{"formula": "langasite-type SNGS (Sr3Ga3NbSi2O14)", "xc": "DFT-r2SCAN", "vibrational entropy at 50 K [J/(mol K)]": 32, "vibrational entropy at 100 K [J/(mol K)]": 124, "vibrational entropy at 200 K [J/(mol K)]": 304, "vibrational entropy at 298 K [J/(mol K)]": 453, "vibrational entropy at 600 K [J/(mol K)]": 784, "vibrational entropy at 1000 K [J/(mol K)]": 1060}
{"formula": "Ba2CaCu3F14", "sg": "C2/c", "xc": "DFT-r2SCAN", "vibrational entropy at 50 K [J/(mol K)]": 44, "vibrational entropy at 100 K [J/(mol K)]": 146, "vibrational entropy at 200 K [J/(mol K)]": 352, "vibrational entropy at 298 K [J/(mol K)]": 514, "vibrational entropy at 600 K [J/(mol K)]": 834, "vibrational entropy at 1000 K [J/(mol K)]": 1082}
{"formula": "Cd3(BO3)2", "sg": "Pnnm", "xc": "DFT-r2SCAN", "constant-volume heat capacity (Cv, 50 K) [J/(mol K)]": 42, "constant-volume heat capacity (Cv, 100 K) [J/(mol K)]": 94, "constant-volume heat capacity (Cv, 200 K) [J/(mol K)]": 155, "constant-volume heat capacity (Cv, 298 K) [J/(mol K)]": 190, "constant-volume heat capacity (Cv, 600 K) [J/(mol K)]": 240, "constant-volume heat capacity (Cv, 1000 K) [J/(mol K)]": 260}
{"formula": "Hg4TeS3", "sg": "#31", "xc": "r2SCAN+rVV10", "formation energy relative to the convex hull [meV per atom]": 46, "E_coh [eV atom⁻¹]": 2.01, "density of states at the Fermi energy [per eV per atom]": 0.004, "bare electronic specific heat coefficient γ [mJ/(mol K²)]": 0.072, "volumetric mass density [g cm⁻³]": 7.70, "spin-orbit-corrected formation energy per atom [eV atom⁻¹]": -0.188}
{"formula": "CaPt2Zn4", "sg": "#136", "xc": "DFT-r2SCAN", "formation energy relative to the convex hull [meV per atom]": 0.0, "E_coh [eV atom⁻¹]": 3.41, "density of states at the Fermi energy [per eV per atom]": 0.29, "bare electronic specific heat coefficient γ [mJ/(mol K²)]": 4.76, "volumetric mass density [g cm⁻³]": 9.69, "spin-orbit-corrected formation energy per atom [eV atom⁻¹]": -0.627}
{"formula": "LaY2In", "sg": "#44", "xc": "DFT-r2SCAN", "formation energy relative to the convex hull [meV per atom]": 82, "E_coh [eV atom⁻¹]": 3.94, "density of states at the Fermi energy [per eV per atom]": 0.85, "bare electronic specific heat coefficient γ [mJ/(mol K²)]": 8.00, "volumetric mass density [g cm⁻³]": 5.70}
{"formula": "VWC", "sg": "#157", "xc": "PBEsol+DMFT", "γ [mJ/(mol K²)]": 4.803}
{"formula": "Sr3AlSb3", "sg": "#64", "xc": "r2SCAN+rVV10", "constant-volume heat capacity (Cv, 50 K) [J/(mol K)]": 84.0, "constant-volume heat capacity (Cv, 100 K) [J/(mol K)]": 133.7, "constant-volume heat capacity (Cv, 200 K) [J/(mol K)]": 161.0, "constant-volume heat capacity (Cv, 298 K) [J/(mol K)]": 168.0, "constant-volume heat capacity (Cv, 600 K) [J/(mol K)]": 172.9, "constant-volume heat capacity (Cv, 1000 K) [J/(mol K)]": 174.3}
{"formula": "Hf4FeCuP2", "sg": "#6", "xc": "DFT-r2SCAN", "formation energy relative to the convex hull [meV per atom]": 52, "E_coh [eV atom⁻¹]": 5.92, "density of states at the Fermi energy [per eV per atom]": 0.49, "bare electronic specific heat coefficient γ [mJ/(mol K²)]": 9.28, "volumetric mass density [g cm⁻³]": 11.32, "spin-orbit-corrected formation energy per atom [eV atom⁻¹]": -0.820}
{"formula": "WMoTe3Se", "sg": "#187", "xc": "r2SCAN+rVV10", "constant-volume heat capacity (Cv, 50 K) [J/(mol K)]": 44.4, "constant-volume heat capacity (Cv, 100 K) [J/(mol K)]": 96.6, "constant-volume heat capacity (Cv, 200 K) [J/(mol K)]": 132.0, "constant-volume heat capacity (Cv, 298 K) [J/(mol K)]": 141.0, "constant-volume heat capacity (Cv, 600 K) [J/(mol K)]": 147.6, "constant-volume heat capacity (Cv, 1000 K) [J/(mol K)]": 148.8}
{"formula": "La3RhGa3Ge2", "sg": "#189", "xc": "DFT-r2SCAN", "formation energy relative to the convex hull [meV per atom]": 59, "E_coh [eV atom⁻¹]": 4.56, "density of states at the Fermi energy [per eV per atom]": 0.41, "bare electronic specific heat coefficient γ [mJ/(mol K²)]": 8.73, "volumetric mass density [g cm⁻³]": 7.17}
{"formula": "Tb4Rh7Sb6", "sg": "#229", "xc": "DFT-r2SCAN", "remark": "4f levels left out", "formation energy relative to the convex hull [meV per atom]": 0.0, "density of states at the Fermi energy [per eV per atom]": 0.47, "bare electronic specific heat coefficient γ [mJ/(mol K²)]": 18.9, "volumetric mass density [g cm⁻³]": 10.34, "spin-orbit-corrected formation energy per atom [eV atom⁻¹]": -0.965}